When FeF4 (space group P21212) is calculated with r²SCAN+U, the volume magnetization μ_0M is 0.00 T and the energy of the lowest non-ferromagnetic order relative to the ferromagnetic state is -3.9 meV per magnetic atom.
When NiVOF5 (space group P-1, triclinic) is calculated with r²SCAN+U+rVV10, the ΔE_f is -2.55 eV atom⁻¹.